Crystal; Space group; Case; Theory; Result; experimental value
monoclinic ordered In0.5Ga0.5S0.25Se0.75; Pm, No. 6; (001) plane strained biaxially by -3.6%; HSE06+D3; "calculated Eg^dir 2.265 eV; directional harmonic mean hole mass ⟨1/mh*⟩⁻¹ 0.426 m0"; -
monoclinic CaGe2O5; -; -; DFT-HSE06; calculated Eg^dir 4.673 eV; -
trigonal Cs2CoS2F; P-3m1, No. 164; +1.5% [0001] uniaxial strain; DFT-HSE06; "calculated Eg^dir 2.258 eV; ΔE vs. the undeformed cell 1.442 meV atom⁻¹; uniaxial stress σ (positive in tension) 1.397 GPa"; -
rhombohedral Y2Se3; R-3c, No. 167; lattice fixed to that of Sc2Se3; MS2; calculated Eg^dir 2.280 eV; -
rock-salt CaO; Fm-3m; +1.6% uniaxial strain along [110]; M11-L; calculated Eg^dir 4.603 eV; unstrained CaO (NaCl type, Fm-3m): smallest direct gap = 6.88 eV (single crystal, 2 K, direct gap at X point)
tetragonal InGa2N3; I-4m2, No. 119; +3% [001] uniaxial strain; DFT-HSE06; calculated Eg^dir 1.696 eV; -
cubic Pb7SnSe8; Fm-3m, No. 225; lattice fixed to that of Pb7SnS8; r2SCAN0; calculated Eg^dir 0.568 eV; -
orthorhombic C16H8Se3; P212121, No. 19; -; HSE06+D3(BJ); calculated Eg^dir 3.502 eV; -